{"compound": "HfNb", "space_group": "Fd-3m", "method": "rev-vdW-DF2", "volume of the conventional unit cell (16 atoms) [Å³]": 313.8}
{"compound": "LaNi4Al", "space_group": "P-6m2", "method": "r²SCAN", "volume of the conventional unit cell [Å³]": 88.38, "number of atoms in the cell": 6, "volume per atom [Å³]": 14.73}
{"compound": "Rb3K2CuP2", "space_group": "R-3m", "method": "GGA-PBEsol", "volume of the conventional unit cell (hexagonal axes, 24 atoms) [Å³]": 719.7, "volume per atom [Å³]": 29.99}
{"compound": "Pb4SnSe5", "space_group": "I4/mmm", "method": "GGA-PBEsol", "volume of the conventional unit cell (20 atoms) [Å³]": 560.0}
{"compound": "Ag2CuTaTe4", "space_group": "P-42m", "method": "r²SCAN", "volume of the conventional unit cell (8 atoms) [Å³]": 247.6}
{"compound": "La2GeAs", "space_group": "Cmcm", "method": "r²SCAN", "volume of the conventional unit cell (16 atoms) [Å³]": 461.0}
{"compound": "In3Ga", "space_group": "P4/mmm", "method": "r²SCAN", "volume of the conventional unit cell [Å³]": 97.12, "number of formula units Z": 1}
{"compound": "Pd3PtIn", "space_group": "P-1", "method": "r²SCAN", "volume of the conventional unit cell [Å³]": 158.2, "number of atoms in the cell": 10}
{"compound": "Ba2SrCaS4", "space_group": "Cmmm", "method": "GGA-PBEsol", "volume of the conventional unit cell [Å³]": 455.2, "number of formula units Z": 2, "volume per atom [Å³]": 28.45}
{"compound": "Ta6WIr5", "space_group": "Cmmm", "method": "HISS", "volume of the conventional unit cell (Z = 2) [Å³]": 383.2}
{"compound": "ordered Sn0.25Si0.75", "space_group": "R-3m", "method": "DFT-LDA", "volume of the conventional unit cell (hexagonal axes) [Å³]": 544.9, "number of atoms in the cell": 24}
{"compound": "HgAt2", "space_group": "Cmc21", "method": "rVV10", "volume of the conventional unit cell [Å³]": 499.7, "number of atoms in the cell": 12}
{"compound": "Mg4Ge4Te3SSe4", "space_group": "P1", "method": "PET-OMat-S (machine-learned potential)", "volume of the conventional unit cell [Å³]": 384.3, "number of atoms in the cell": 16}
{"compound": "calcite-type CdCO3", "method": "r²SCAN", "volume of the conventional unit cell (hexagonal axes) [Å³]": 347.4, "number of formula units Z": 6}
{"compound": "Ag2In2GeO6", "space_group": "C2/m", "method": "MACE-MPA-0+D3(BJ) (machine-learned potential)", "volume of the conventional unit cell (Z = 2) [Å³]": 332.8, "volume per atom [Å³]": 15.13}
{"compound": "MnGaSe3", "space_group": "Cmc21", "method": "r²SCAN+rVV10", "volume of the conventional unit cell [Å³]": 456.6, "number of atoms in the cell": 20}